Calculated properties

According to r²SCAN+rVV10, MgZn4Te5 (space group I-4) (temperature: 300) has a κph ∥ c (300 K, BTE, r2SCAN) of 14.03 W/mK.